Computed values

* monoclinic AlGa₂GeIn₃Sb₅ (No. 5), close dopant pair: PET-MAD-S 1.6 (machine-learned potential) E(pair) − E(isolated defects) 0.230 eV